Computed values

We ran r2SCAN meta-GGA on NiCoFe2 in Amm2 (remark: doubtful: it relaxed to a cell whose proportions differ from the given one's by over 8%; another spin order may be lower) and found that its net moment m per formula unit is 8.57 μ_B.
When RhNiY2 in Fm-3m is calculated with r2SCAN meta-GGA, the magnetic moment per formula unit is 0.00 μB.